First-principles data

tetragonal ordered TiFeRhAl0.5Ga0.5 (P-4m2); PBEsol+DMFT; electronic heat capacity coefficient γ: 1.044 mJ/(mol K²)
3R-NbS2 (R3m), +1.5% shear deformation between [11-20] and [1-100]; PBEsol+DMFT; electronic heat capacity coefficient γ: 7.482 mJ/(mol K²); vs experimental value: unstrained NbS2 (phase not stated): Sommerfeld coefficient 10.71 mJ/(mol K²)
YHfCu10 (Pmmm); DFT (r2SCAN); energy above hull: 54 meV/atom; cohesive energy: 4.23 eV/atom; states at Fermi level: 0.62 per eV per atom; unenhanced Sommerfeld coefficient: 17.5 mJ/(mol K²); density: 8.93 g/cm³; formation energy with spin-orbit coupling: -0.110 eV/atom
tetragonal ordered Hf0.75Zr0.25Ir3 (P4/mmm); DFT (r2SCAN); energy above hull: 0.0 meV/atom; cohesive energy: 7.73 eV/atom; states at Fermi level: 0.67 per eV per atom; unenhanced Sommerfeld coefficient: 6.32 mJ/(mol K²); density: 19.83 g/cm³; formation energy with spin-orbit coupling: -0.829 eV/atom
antiperovskite Nd3AlC; DFT (r2SCAN); energy above hull: 9 meV/atom; states at Fermi level: 0.35 per eV per atom; unenhanced Sommerfeld coefficient: 4.10 mJ/(mol K²); density: 5.90 g/cm³
monoclinic TiVMn2As4 (P2/m); DFT (r2SCAN); energy above hull: 25 meV/atom; cohesive energy: 4.05 eV/atom; states at Fermi level: 0.47 per eV per atom; unenhanced Sommerfeld coefficient: 8.88 mJ/(mol K²); density: 6.09 g/cm³
monoclinic BaAg3Bi2 (C2/m); r2SCAN+rVV10; energy above hull: 66 meV/atom; cohesive energy: 3.15 eV/atom; states at Fermi level: 0.28 per eV per atom; unenhanced Sommerfeld coefficient: 3.96 mJ/(mol K²); density: 8.94 g/cm³; formation energy with spin-orbit coupling: -0.335 eV/atom
hexagonal LaPtPdIn (P63mc); PBEsol+DMFT; electronic heat capacity coefficient γ: 4.892 mJ/(mol K²)